DFT results

[DFT-r2SCAN] Ga2In3P2As3 (R3m): cell volume V (hexagonal axes) = 752.6 Å³, number of atoms in the cell = 30, volume per atom = 25.09 Å³